HNpO (space group R-3m) by DFT (r2SCAN) -> net spin moment 0.00 μB/atom
molybdenum nickel arsenide MoNi3As3 (space group P1) by r2SCAN+rVV10 -> net spin moment 0.00 μB/atom
intermetallic VFeCoGa (space group F-43m), -0.8% uniaxial strain along [001] by DFT (r2SCAN) (remark: doubtful) -> net spin moment 0.26 μB/atom
Co (space group Fm-3m) by DFT (r2SCAN) -> net spin moment 1.84 μB/atom [experimental value: saturation moment per atom 1.751 μB (β)]
Li2Ni3MnO6 (space group C2) by r2SCAN+U -> net spin moment 0.08 μB/atom
Gd2Ge2OSc2 (space group I4/mmm) by DFT (r2SCAN) -> net spin moment 2.25 μB/atom
barium calcium mercury bromide Ba7Ca16HgBr48 (space group P3) by r2SCAN0 -> net spin moment 0.00 μB/atom
radium vanadium oxide RaV4O8 (space group C2/m) by r2SCAN+U (remark: the magnetic order is undecided) -> net spin moment 0.46 μB/atom